Computed values

| crystal | space group | theory | n(Cu 3d) per atom summed over filled states | band center ε_3d − E_F of occupied Cu states [eV] | n(Al 3p) per atom summed over filled states | band center ε_3p − E_F of occupied Al states [eV] |
|---|---|---|---|---|---|---|
| Mg17CuAl11 | Cm | DFT-r2SCAN | 9.8 | -3.45 | 3.1 | -3.19 |